Q: What does DFT (PBEsol) give for NaAgIn2Se4 (Aem2, orthorhombic)?
A: The volume of the conventional unit cell (32 atoms) is 926.1 Å³ and the volume per atom is 28.94 Å³.

Q: What does DFT (r2SCAN) give for Rh7In (Fm-3m)?
A: The volume of the conventional unit cell (Z = 4) is 459.2 Å³.

Task: estimate the DFT (r2SCAN) result for Cu3AsS4 (P-43m, cubic).
Answer: volume of the conventional unit cell (8 atoms) 145.4 Å³ and volume per atom 18.18 Å³

Task: estimate the DFT (r2SCAN) result for Au2Sb (Cmcm).
Answer: volume of the conventional unit cell 250.0 Å³, number of atoms in the cell 12 and volume per atom 20.83 Å³

Task: estimate the DFT (r2SCAN) result for Ta3Ru8Al5 (I4/mmm).
Answer: volume of the conventional unit cell 454.7 Å³ and number of formula units Z 2

Q: What does DFT (r2SCAN) give for LiEuPSe4 (Ama2, orthorhombic)?
A: The volume of the conventional unit cell is 720.2 Å³ and the number of atoms in the cell is 28.

Q: What does DFT (r2SCAN) give for KSnIO6 (P312)?
A: The volume of the conventional unit cell is 144.4 Å³, the number of formula units Z is 1 and the volume per atom is 16.04 Å³.

Q: What does DFT (r2SCAN) give for Sc4Co3NiIn2 (Amm2, orthorhombic)?
A: The volume of the conventional unit cell is 345.4 Å³ and the number of atoms in the cell is 20.